According to HSE, KPtH2Cl8 (P-1) has a calculated minimum direct energy gap of 1.62 eV and a calculated energy gap including spin-orbit interaction of 1.54 eV.
According to r2SCAN+rVV10 shifted to the HSE06 gap, the potassium cerium telluride KCeTe$_{2}$ (#166) has a n$_{∞}$ of 2.28, a high-frequency dielectric constant of 5.21, a refractive index n (λ = 589 nm) of 2.43, a long-wavelength birefringence of 0.135, a refractive-index anisotropy at 589 nm of 0.184 and an energy at which direct absorption first reaches 1 per micrometre of 2.97 eV.
Experimentally, LuH2 (Fm-3m) has a formation enthalpy of -208 kJ/mol, or -0.719 eV/atom. At the r²SCAN level, fluorite-type LuH2 (Fm-3m) shows an enthalpy of formation of -0.76 eV/atom.
At the HSE level, the (110) face of MgCdGe$_{2}$P$_{4}$ (#82) (P termination above CdGe, from the bulk band edges) shows a surface IP of 5.83 eV.
According to r2SCAN+rVV10 with HSE06 band edges, the K$_{2}$SO$_{4}$ (100)/GaAs (110) interface has a valence band offset of the film with respect to the substrate of -3.08 eV and a conduction band offset of the film with respect to the substrate of 3.19 eV.
According to r2SCAN+rVV10, Co$_{4}$V$_{2}$Si$_{3}$Ge (#38) has an electronic density of states near the Fermi level (within about 0.2 eV) of 0.775 states/eV per atom, a spin polarisation of the electronic states near the Fermi level of 27.87 % and a largest local magnetic moment (spin contribution) of 2.044 Bohr magnetons.
At the r2SCAN+rVV10 shifted to the HSE06 gap level, CsAlPo$_{2}$ (#15) shows a n$_{∞}$ of 2.47, a high-frequency dielectric constant of 6.08, a refractive index n (λ = 589 nm) of 2.73, a long-wavelength birefringence of 0.154, a refractive-index anisotropy at 589 nm of 0.181 and an energy at which direct absorption first reaches 1 per micrometre of 2.57 eV.
According to r2SCAN+U, the barium niobium vanadium oxide Ba$_{3}$NbV$_{2}$O$_{9}$ (#8) has a linear pressure coefficient of E$_{g}$ of -18.2 meV/GPa, a calculated ∂E$_{g}$/∂(ln V) of 2.86 eV, a calculated hydrostatic deformation potential of the lowest direct gap (dE/d ln V) of 2.83 eV, a logarithmic derivative of the magnetic moment with respect to volume of 0.43 and an inverse volume compressibility of 157 GPa.
At the r²SCAN level, Nb5B2P (I4/mcm) (remark: metallic, and in good metals electrons carry most of the heat) shows a bulk modulus divided by modulus of rigidity of 1.43, a longitudinal wave speed c$_{L}$ of 7.73 km s⁻¹, a shear sound velocity of 4.65 km s⁻¹, an average sound speed v$_{avg}$ of 5.14 km s⁻¹, a T$_{Debye}$ of 637 K and a κ$_{ph}$,min of 1.6 W/(m·K).
According to r²SCAN, the calcium carbide Ca$_{2}$C$_{3}$ (#43) has a mean Bader atomic volume of calcium of 14.1 Å³ and a mean Bader atomic volume of carbon of 17.4 Å³.
At the HSE06 with spin–orbit coupling level, Cu$_{2}$HgSnTeS$_{3}$ (#8) shows a 300 K intrinsic carrier concentration of 1.6e+14 cm⁻³, a 600 K intrinsic carrier concentration of 8.7e+16 cm⁻³ and a 900 K intrinsic carrier concentration of 1.1e+18 cm⁻³.
At the HSE level, the Al3As5GaIn (0 1 0) surface (Cm) (6.1 Å thick film) shows a surface formation energy of 0.76 J m⁻².
At the r2SCAN with spin–orbit coupling level, electron carriers in orthorhombic SnF$_{2}$ shows a highest power factor normalised by the relaxation time at 300 K of 12 ×10¹⁰ W/(m K² s), a highest power factor normalised by the relaxation time at 600 K of 34 ×10¹⁰ W/(m K² s) and a highest power factor normalised by the relaxation time at 900 K of 55 ×10¹⁰ W/(m K² s).
At the r²SCAN level, Ca2Cu7Zn (P-4m2) shows a main component V$_{zz}$ of the EFG tensor at Ca of 1.11 ×10²¹ V/m², an electric field gradient asymmetry η at the calcium nucleus of 0.22, an abs(C$_{Q}$) for Ca of 1.10 MHz, a max. NQR freq. (Ca) of 0.234 MHz, a main component V$_{zz}$ of the EFG tensor at Zn of 1.55 ×10²¹ V/m² and an electric field gradient asymmetry η at the zinc nucleus of 0.00.
At the r²SCAN level, Fe2Ga (P-62m) shows a net magnetic moment μ of 1.74 μ_B/atom.
According to r²SCAN, AgGaCr$_{2}$O$_{8}$·2H$_{2}$O (#2) has a main component V$_{zz}$ of the EFG tensor at Cr of -0.86 ×10²¹ V/m², an electric field gradient asymmetry η at the chromium nucleus of 0.76, an abs(C$_{Q}$) for Cr of 3.12 MHz and a max. NQR freq. (Cr) of 1.70 MHz.
According to r2SCAN+rVV10, the rubidium thallium mercury chloride RbTlHgCl$_{6}$ (#149) has an energy separation ΔE to the next valence band of 0.00 eV.
According to r2SCAN with spin–orbit coupling, p-type conduction in silver tin phosphide Ag$_{4}$SnP$_{10}$ (#160) (remark: The undoped crystal's own electrons and holes change the coefficient by 10 μV/K or more up to 10²⁰ per cm³ at 300 K, up to 10²⁰ at 600 K and up to 10²⁰ at 900 K, and the second set's often at heavier doping and lower temperature too. Those values, of which some even have their sign reversed, hang on the overlap, and on giving electrons and holes the same relaxation time. r2SCAN can close a real gap. HSE06 gives these bands no gap) has a S (600 K, doping 1e+18 cm⁻³) of 0 uV/K, a S (600 K, doping 1e+19 cm⁻³) of 4 uV/K, a S (600 K, doping 1e+20 cm⁻³) of 32 uV/K and a S (600 K, doping 1e+21 cm⁻³) of 51 uV/K.
According to r2SCAN+U, the (110) face of titanium vanadium oxide TiVO$_{4}$ (#12) (O termination above O and V) has a sphere-integrated magnetisation of the outermost vanadium atoms of 0.74 Bohr magnetons.
At the r²SCAN level, the Ba-Mg-Zn-Sn compound BaMg$_{2}$Zn$_{2}$Sn$_{2}$ (#166) shows a shear modulus μ of 23.2 GPa, a Young's modulus of elasticity of 58.9 GPa, a Poisson's ratio σ of 0.27, a crystallographic density D$_{x}$ of 5.26 g cm⁻³, an inverse volume compressibility of 42.4 GPa and a universal elastic anisotropy (A$_{U}$) of 2.0.
According to r²SCAN, the magnesium zirconium ruthenium boride MgZr$_{2}$Ru$_{5}$B$_{2}$ (#127) has a number of electrons in occupied 4d states per Zr atom of 2.9, a DOS-weighted average of E − E$_{F}$ over occupied Zr 4d states of -2.47 eV, a number of electrons in occupied 4d states per Ru atom of 7.4, a DOS-weighted average of E − E$_{F}$ over occupied Ru 4d states of -2.32 eV, a number of electrons in occupied 2p states per B atom of 2.4 and a DOS-weighted average of E − E$_{F}$ over occupied B 2p states of -3.87 eV.
At the r2SCAN+rVV10 level, CeI2Br6 (C2/c) shows an enthalpy of formation of -0.94 eV/atom.
At the r²SCAN level, the scandium hafnium nitride ScHf$_{3}$N$_{2}$ (#164) shows a strain at ultimate tensile strength (UTS) of 16 % and a c-axis ideal tensile strength σ$_{ideal}$ of 25.2 GPa.
At the r²SCAN level, the Ti-Rh-Ga compound Ti$_{5}$Rh$_{4}$Ga (#123) shows a main component V$_{zz}$ of the EFG tensor at Ga of -2.02 ×10²¹ V/m², an electric field gradient asymmetry η at the gallium nucleus of 0.00, an abs(C$_{Q}$) for Ga of 8.36 MHz and a max. NQR freq. (Ga) of 4.18 MHz.